Computed values

| Crystal | Symmetry | Case | Method | Remark | Result |
|---|---|---|---|---|---|
| CoSnCl5F | No. 1 | - | HSEsol | - | largest on-site spin moment 2.665 μB; formation energy referenced to the R-3 phases of CoSnF6 and CoSnCl6 35.68 meV atom⁻¹ |
| Ca2CuSb2 | Cmc21 | - | r2SCAN+rVV10 | - | bulk modulus B 40 GPa |
| C16H16CdO10S | No. 5 | n-type carriers | r2SCAN+SOC | The electrons are so heavy that they may hop rather than move in bands, which the calculation assumes | Seebeck coefficient at 300 K and a carrier concentration of 1e+18 cm⁻³ -730 uV/K; Seebeck coefficient at 300 K and a carrier concentration of 1e+19 cm⁻³ -532 uV/K; Seebeck coefficient at 300 K and a carrier concentration of 1e+20 cm⁻³ -332 uV/K; Seebeck coefficient at 300 K and a carrier concentration of 1e+21 cm⁻³ -121 uV/K |
| Ga2AlIn2As5 | No. 160 | in the unit cell of Ga2AlIn2Sb5 | DFT (r2SCAN) | without LO-TO splitting | ω_max(Γ) 288 cm^-1 |
| HgS | P63/m | electrons | r2SCAN+SOC | The undoped crystal's own electrons and holes change the coefficient by 10 μV/K or more up to 10¹⁸ per cm³ at 300 K, up to 10¹⁹ at 600 K and up to 10¹⁹ at 900 K, and the second set's often at heavier doping and lower temperature too. Those values hang on the gap, and on giving electrons and holes the same relaxation time. r2SCAN usually makes a gap too narrow. HSE06 gives these bands a gap of 0.67 eV | highest power factor normalised by the relaxation time at 600 K with a Seebeck coefficient of magnitude no less than 100 microvolts per K 2.8 ×10¹⁰ W/(m K² s); highest power factor normalised by the relaxation time at 900 K with a Seebeck coefficient of magnitude no less than 100 microvolts per K 5.1 ×10¹⁰ W/(m K² s) |
| Rb2CoMnSe4 | No. 70 | - | r2SCAN+rVV10 | - | Co–Se nearest-neighbor distance 2.33 Å; Mn–Se nearest-neighbor distance 2.37 Å; Rb–Se nearest-neighbor distance 3.48 Å |
| WMoN4 | No. 187 | - | HSE06 with spin-orbit coupling where it matters, averaged at 300 K, over all directions | - | average effective mass of holes with the HSE06 hybrid functional 0.40 mₑ |
| In3SnO6 | R-3 | - | DFT (r2SCAN) | - | root-mean-square Fermi speed ⟨v_F²⟩^(1/2) 8.89 10⁵ m/s; ħω_p,a 3.62 eV; ω_p (E ∥ b) 3.62 eV; c-axis plasma energy ħω_p 3.51 eV |
| V2Mo4Ge3C3 | No. 15 | - | DFT (r2SCAN) | - | plasma frequency ω_p 4.43 eV; Fermi-surface rms average of v_F 4.26 ×10⁵ m/s; bulk resistivity × electron mean free path 11.1 ×10⁻¹⁶ Ω m²; minimum plasma energy ħω_p 3.72 eV; maximum Drude plasma frequency 4.78 eV; ρλ product along the best axis 9.21 ×10⁻¹⁶ Ω m² |
| BaMg2FeH8 | No. 164 | valence-band holes | HSE06+SOC | The holes are so heavy that they may hop rather than move in bands, which the calculation assumes | Seebeck coefficient at 600 K and a carrier concentration of 1e+18 cm⁻³ 860 uV/K; Seebeck coefficient at 600 K and a carrier concentration of 1e+19 cm⁻³ 661 uV/K; Seebeck coefficient at 600 K and a carrier concentration of 1e+20 cm⁻³ 463 uV/K; Seebeck coefficient at 600 K and a carrier concentration of 1e+21 cm⁻³ 265 uV/K |
| Y2Rh3CuGe4 | No. 115 | - | DFT (r2SCAN) | - | Fermi-level DOS projected onto Y 4d orbitals (per eV per Y atom) 0.72; Fermi-level DOS projected onto Rh 4d orbitals (per eV per Rh atom) 0.60; Fermi-level DOS projected onto Cu 3d orbitals (per eV per Cu atom) 0.17; Fermi-level DOS projected onto Ge 4s orbitals (per eV per Ge atom) 0.035; Fermi-level DOS projected onto Ge 4p orbitals (per eV per Ge atom) 0.39 |
| Y2GeS | No. 141 | (001) slab | DFT (r2SCAN) | - | specific surface energy 0.78 J m⁻² |
| Nb12WO33 | C2 | +1% biaxial strain in the (100) plane, other dimensions held | SevenNet-0 (machine-learned potential) | - | E_strained − E_unstrained 2.890 meV atom⁻¹; mean in-plane stress σ_∥ (positive = tensile) 3.112 GPa |
| C18H12FeN5O3 | P21 | - | r2SCAN+rVV10 | - | energy above hull (E_hull) 259 meV atom⁻¹; atomization energy per atom 5.34 eV per atom; crystallographic density D_x 1.75 g/cm^3 |
| C2H6OS | No. 14 | - | hybrid DFT (HSE06) | - | computed minimum vertical gap between the valence and conduction bands 5.68 eV; computed electronic band gap E_g with SOC included 5.68 eV |
| Ba3NiSb2O9 | P-3m1 | - | DFT (r2SCAN) | - | largest on-site spin moment 1.710 μB |
| Ca2SnS4 | No. 65 | - | r2SCAN+rVV10 | - | electric field gradient (EFG) V_zz at calcium nuclei -1.27 ×10²¹ V/m²; calcium electric field gradient (EFG) asymmetry parameter 0.60; absolute value of the nuclear quadrupole coupling constant of calcium 1.26 MHz; highest pure quadrupole resonance frequency of calcium 0.259 MHz; electric field gradient (EFG) V_zz at tin nuclei 1.94 ×10²¹ V/m²; tin electric field gradient (EFG) asymmetry parameter 0.39 |
| La2Sc2O | P4/mmm | - | DFT (r2SCAN) | - | bulk modulus B 61 GPa |
| Mo2SSe2Te | No. 160 | biaxially strained by +2.4% in the (0001) plane, cell otherwise fixed | MACE-MPA-0+D3(BJ) (machine-learned potential) | - | frequency of the lowest Γ-point optical mode (negative values denote imaginary frequencies) 20.92 cm^-1 |
| Ru3Co3Ni2 | Immm | on the lattice of Fe3Co3Ni2 | hybrid DFT (HSE06) | - | total magnetic moment per atom 1.73 μB per atom |
| Hf3Au2 | No. 139 | - | DFT (r2SCAN) | - | Fermi-level density of states g(E_F) in the presence of SOC 1.12 per eV per atom |
| Ca4Ta6O19 | I23 | - | DFT (r2SCAN) | - | formation energy from the elements -3.19 eV per atom |
| Mg2VO3 | C2/m | - | Boltzmann equation in r2SCAN+U | without scattering by spins | κ_L,max/κ_L,min at 300 K from the r²SCAN+U phonon BTE 1.25; r2SCAN+U BTE phonon thermal conductivity κ_ph in the direction of poorest heat conduction at 300 K 21.82 W/mK; r2SCAN+U BTE lattice thermal conductivity κ_lat at 300 K, averaged over x, y and z 24.64 W/mK; average κ_lat (r2SCAN+U, 300 K, grain size 20 nm) 8.5 W/mK |
| BaPr2ZnO5 | No. 140 | absolute temperature 300 K | DFT (r2SCAN) | - | lattice heat conductivity 3.0 W/mK; κ_L (isotopically pure) 3.0 W/mK; lattice thermal conductivity κ_L for 100 nm grains 2.4 W/mK; lattice contribution to the thermal diffusivity 1.3 mm²/s; constant-volume heat capacity 2.37 MJ/(m³ K); heat-capacity-weighted phonon–phonon linewidth in per cent of frequency 3.3 |